{"formula": "BaSrNH", "sg": "R3m", "xc": "r2SCAN+rVV10", "volume [Å³ per atom]": 21.1}